DFT-PBEsol run on SrIn₂Ag₃ intermetallic (P6/mmm, No. 191) finished: bulk modulus = 64 GPa
DFT-r2SCAN run on CdGeO3 ilmenite (R-3) finished: bulk modulus = 176 GPa
r²SCAN+rVV10 run on ZrC₅H₅Br₃ (P1̄, No. 2) finished: bulk modulus = 16 GPa
DFT (LDA) run on BN (F4̄3m, No. 216) finished: bulk modulus = 403 GPa [experiment: bulk modulus = 400 GPa (zinc blende, 300 K, adiabatic, derived from elastic constants)]
DFT-r2SCAN run on Ca2Ni16Zn (R3m) finished: bulk modulus = 151 GPa
DFT-PBEsol run on NaLi₂As (sodium lithium arsenide) (R3m, No. 160) finished: bulk modulus = 22 GPa
DFT-r2SCAN run on SrPt₃ZnB (strontium platinum zinc boride) (P6/mmm, No. 191) finished: bulk modulus = 151 GPa
DFT-r2SCAN run on Sc₄Pd₃Au intermetallic (R3̄m, No. 166) finished: bulk modulus = 119 GPa
r²SCAN+rVV10 run on CaHBr (P4/nmm, No. 129) finished: bulk modulus = 30 GPa
DFT-r2SCAN run on V₅Ga intermetallic (Cmmm, No. 65) finished: bulk modulus = 146 GPa
DFT-r2SCAN run on LaPdPt₂Ga₂ intermetallic (P3̄m1, No. 164) finished: bulk modulus = 127 GPa
DFT-r2SCAN run on Sr₂PtZn intermetallic (Amm2, No. 38) finished: bulk modulus = 38 GPa